DFT results

When ScHf2Cu4Ge4 [Immm] is calculated with r²SCAN, the average partial charge on scandium by Bader partitioning is 1.54 e, the average partial charge on hafnium by Bader partitioning is 1.58 e, the average partial charge on copper by Bader partitioning is -0.26 e and the average partial charge on germanium by Bader partitioning is -0.91 e.
We ran r²SCAN on Li2CeSnS4 [P2/m] and found that its average partial charge on lithium by Bader partitioning is 0.91 e, its average partial charge on cerium by Bader partitioning is 1.89 e, its average partial charge on tin by Bader partitioning is 1.26 e and its average partial charge on sulfur by Bader partitioning is -1.24 e.